Calculated properties

When cubic ZrCu<sub>2</sub>Au intermetallic (Fm-3m) is calculated with GGA-PBE, the volume of the conventional unit cell (Z = 4) is 251.6 Å³.
When tetragonal RhCu<sub>4</sub> intermetallic (I4/m) is calculated with MACE-MPA-0 (machine-learned potential), the volume of the conventional unit cell is 125.3 Å³ and the number of atoms in the cell is 10.
When Cs3Tl3WO6 (R3) is calculated with r2SCAN meta-GGA, the cell volume (hexagonal axes) is 844.7 Å³ and the number of atoms in the cell is 39.
When orthorhombic Mg<sub>5</sub>Ag<sub>6</sub>Pb intermetallic (Immm) is calculated with r2SCAN meta-GGA, the unit-cell volume is 453.3 Å³ and the number of atoms in the cell is 24.